{"compound": "Ag3BiS3", "space_group": "R3c", "method": "HSE06 + spin-orbit coupling", "undoped Seebeck coefficient (a, 900 K) [μV/K]": 388, "undoped Seebeck coefficient (c, 900 K) [μV/K]": -164}
{"compound": "Sr3SnSe4", "space_group": "Pmm2", "method": "r2SCAN + spin-orbit coupling", "remark": "The undoped crystal's own electrons and holes change the coefficient by 10 μV/K or more up to 10¹⁸ per cm³ at 900 K, and the second set's often at heavier doping and lower temperature too. Those values hang on the gap, and on giving electrons and holes the same relaxation time. r2SCAN usually makes a gap too narrow. HSE06 gives these bands a gap of 0.98 eV", "undoped Seebeck coefficient (a, 600 K) [μV/K]": -108, "undoped Seebeck coefficient (a, 900 K) [μV/K]": -76, "undoped Seebeck coefficient (c, 600 K) [μV/K]": -54, "undoped Seebeck coefficient (c, 900 K) [μV/K]": -36}
{"compound": "Hg3TeSe2", "space_group": "Cc, #9", "method": "HSE06 + spin-orbit coupling", "undoped Seebeck coefficient (300 K) [μV/K]": -68, "undoped Seebeck coefficient (600 K) [μV/K]": -60, "undoped Seebeck coefficient (900 K) [μV/K]": -54}
{"compound": "AgCuO2", "space_group": "C2/m, #12", "method": "r2SCAN + spin-orbit coupling", "remark": "The undoped crystal's own electrons and holes change the coefficient by 10 μV/K or more up to 10²⁰ per cm³ at 300 K, up to 10²¹ at 600 K and up to 10²¹ at 900 K, and the second set's often at heavier doping and lower temperature too. Those values, of which some even have their sign reversed, hang on the overlap, and on giving electrons and holes the same relaxation time. r2SCAN can close a real gap. HSE06 gives these bands a gap of 0.83 eV", "undoped Seebeck coefficient (best conducting, 300 K) [μV/K]": 20, "undoped Seebeck coefficient (best conducting, 600 K) [μV/K]": 27, "undoped Seebeck coefficient (best conducting, 900 K) [μV/K]": 25, "undoped Seebeck coefficient (second, 300 K) [μV/K]": -135, "undoped Seebeck coefficient (second, 600 K) [μV/K]": -141, "undoped Seebeck coefficient (second, 900 K) [μV/K]": -138}
{"compound": "Cd3Te2Se", "space_group": "Cc, #9", "method": "r2SCAN + spin-orbit coupling", "remark": "The undoped crystal's own electrons and holes change the coefficient by 10 μV/K or more up to 10¹⁸ per cm³ at 900 K, and the second set's often at heavier doping and lower temperature too. Those values hang on the gap, and on giving electrons and holes the same relaxation time. r2SCAN usually makes a gap too narrow. HSE06 gives these bands a gap of 1.23 eV", "undoped Seebeck coefficient (600 K) [μV/K]": -552, "undoped Seebeck coefficient (900 K) [μV/K]": -368}
{"compound": "BOS", "space_group": "P1", "method": "r2SCAN + spin-orbit coupling", "remark": "The undoped crystal's own electrons and holes change the coefficient by 10 μV/K or more up to 10¹⁸ per cm³ at 900 K, and the second set's often at heavier doping and lower temperature too. Those values hang on the gap, and on giving electrons and holes the same relaxation time. r2SCAN usually makes a gap too narrow. HSE06 gives these bands a gap of 2.17 eV", "undoped Seebeck coefficient (900 K) [μV/K]": -474}
{"compound": "Al6C3N2", "space_group": "R-3m", "method": "r2SCAN + spin-orbit coupling", "remark": "The undoped crystal's own electrons and holes change the coefficient by 10 μV/K or more up to 10²⁰ per cm³ at 300 K, up to 10²¹ at 600 K and up to 10²¹ at 900 K, and the second set's often at heavier doping and lower temperature too. Those values, of which some even have their sign reversed, hang on the gap, and on giving electrons and holes the same relaxation time. r2SCAN can close a real gap. HSE06 gives these bands a gap of 0.40 eV", "undoped Seebeck coefficient (300 K) [μV/K]": -91, "undoped Seebeck coefficient (600 K) [μV/K]": -81, "undoped Seebeck coefficient (900 K) [μV/K]": -75}
{"compound": "Re2SbO6", "space_group": "C2/c, #15", "method": "r2SCAN + spin-orbit coupling", "remark": "The undoped crystal's own electrons and holes change the coefficient by 10 μV/K or more up to 10²¹ per cm³ at 300 K, up to 10²¹ at 600 K and up to 10²¹ at 900 K, and the second set's often at heavier doping and lower temperature too. Those values, of which some even have their sign reversed, hang on the overlap, and on giving electrons and holes the same relaxation time. r2SCAN can close a real gap. HSE06 gives these bands no gap", "undoped Seebeck coefficient (best conducting, 300 K) [μV/K]": -4, "undoped Seebeck coefficient (best conducting, 600 K) [μV/K]": -4, "undoped Seebeck coefficient (best conducting, 900 K) [μV/K]": -2, "undoped Seebeck coefficient (second, 300 K) [μV/K]": -15, "undoped Seebeck coefficient (second, 600 K) [μV/K]": -26, "undoped Seebeck coefficient (second, 900 K) [μV/K]": -27}
{"compound": "Cu2TiS3", "space_group": "C2/m, #12", "method": "r2SCAN + spin-orbit coupling", "remark": "The undoped crystal's own electrons and holes change the coefficient by 10 μV/K or more up to 10¹⁹ per cm³ at 600 K and up to 10²⁰ at 900 K, and the second set's often at heavier doping and lower temperature too. Those values hang on the gap, and on giving electrons and holes the same relaxation time. r2SCAN usually makes a gap too narrow", "undoped Seebeck coefficient (best conducting, 600 K) [μV/K]": -58, "undoped Seebeck coefficient (second, 300 K) [μV/K]": 188}
{"compound": "BaSi2", "space_group": "P4332", "method": "r2SCAN + spin-orbit coupling", "remark": "The undoped crystal's own electrons and holes change the coefficient by 10 μV/K or more up to 10¹⁸ per cm³ at 300 K, up to 10²⁰ at 600 K and up to 10²⁰ at 900 K, and the second set's often at heavier doping and lower temperature too. Those values hang on the gap, and on giving electrons and holes the same relaxation time. r2SCAN usually makes a gap too narrow. HSE06 gives these bands a gap of 0.36 eV", "undoped Seebeck coefficient (300 K) [μV/K]": 188, "undoped Seebeck coefficient (600 K) [μV/K]": 133, "undoped Seebeck coefficient (900 K) [μV/K]": 102}
{"compound": "TbAuGe", "space_group": "P63mc", "method": "r2SCAN + spin-orbit coupling", "remark": "The undoped crystal's own electrons and holes change the coefficient by 10 μV/K or more up to 10²⁰ per cm³ at 300 K, up to 10²⁰ at 600 K and up to 10²⁰ at 900 K, and the second set's often at heavier doping and lower temperature too. Those values, of which some even have their sign reversed, hang on the overlap, and on giving electrons and holes the same relaxation time. r2SCAN can close a real gap. In the DFT code and without spin-orbit coupling, HSE06 gives these bands no gap", "undoped Seebeck coefficient (a, 300 K) [μV/K]": -30, "undoped Seebeck coefficient (a, 600 K) [μV/K]": -19, "undoped Seebeck coefficient (a, 900 K) [μV/K]": -7, "undoped Seebeck coefficient (c, 300 K) [μV/K]": -42, "undoped Seebeck coefficient (c, 600 K) [μV/K]": -48, "undoped Seebeck coefficient (c, 900 K) [μV/K]": -40}
{"compound": "In2GaAs3", "space_group": "I-4m2, #119", "method": "HSE06 + spin-orbit coupling", "undoped Seebeck coefficient (a, 300 K) [μV/K]": -667, "undoped Seebeck coefficient (a, 600 K) [μV/K]": -337, "undoped Seebeck coefficient (a, 900 K) [μV/K]": -219, "undoped Seebeck coefficient (c, 600 K) [μV/K]": -338, "undoped Seebeck coefficient (c, 900 K) [μV/K]": -218}
{"compound": "CaMgGe", "space_group": "Pnma, #62", "method": "HSE06 + spin-orbit coupling", "undoped Seebeck coefficient (c, 900 K) [μV/K]": -103}
{"compound": "CsAg3Se2", "space_group": "C2/m, #12", "method": "HSE06 + spin-orbit coupling", "undoped Seebeck coefficient (best conducting, 900 K) [μV/K]": 31, "undoped Seebeck coefficient (second, 600 K) [μV/K]": -800, "undoped Seebeck coefficient (second, 900 K) [μV/K]": -574, "undoped Seebeck coefficient (third, 600 K) [μV/K]": -686, "undoped Seebeck coefficient (third, 900 K) [μV/K]": -449}
{"compound": "WAl5", "space_group": "P6322", "method": "r2SCAN + spin-orbit coupling", "remark": "The undoped crystal's own electrons and holes change the coefficient by 10 μV/K or more up to 10²¹ per cm³ at 300 K, up to 10²¹ at 600 K and up to 10²¹ at 900 K, and the second set's often at heavier doping and lower temperature too. Those values, of which some even have their sign reversed, hang on the overlap, and on giving electrons and holes the same relaxation time. HSE06 gives these bands no gap", "undoped Seebeck coefficient (300 K) [μV/K]": -1, "undoped Seebeck coefficient (600 K) [μV/K]": -3, "undoped Seebeck coefficient (900 K) [μV/K]": -5}
{"compound": "Rb2LiAlBi2", "space_group": "Ibam, #72", "method": "r2SCAN + spin-orbit coupling", "remark": "The undoped crystal's own electrons and holes change the coefficient by 10 μV/K or more up to 10¹⁸ per cm³ at 600 K and up to 10¹⁹ at 900 K, and the second set's often at heavier doping and lower temperature too. Those values hang on the gap, and on giving electrons and holes the same relaxation time. r2SCAN usually makes a gap too narrow. HSE06 gives these bands a gap of 0.55 eV", "undoped Seebeck coefficient (300 K) [μV/K]": -499, "undoped Seebeck coefficient (600 K) [μV/K]": -65}